compound	space group	method	result
ordered Sr₀.₅Ca₀.₅Tl₇	P4/mmm, no. 123	PBEsol, quasi-harmonic to first order	orientationally averaged linear TEC α at T = 300 K (GGA-PBEsol) 33.4 ppm/°C; mode-averaged Grüneisen parameter at 300 K calculated with the PBEsol functional 2.43; PBEsol thermal pressure coefficient at 300 K 3.56 MPa/K
MoSi₃C₄	P3m1, no. 156	r²SCAN	formation energy from the elements -0.06 eV/atom